Computed values

[PET-MAD-S 1.6 (machine-learned potential)] AlB4P5 [R3m]: conventional cell volume (hexagonal axes) = 393.6 Å³, number of formula units Z = 3
[r2SCAN+rVV10] KH7C3O3 [C2/m]: conventional cell volume (56 atoms) = 477.7 Å³, volume per atom = 8.530 Å³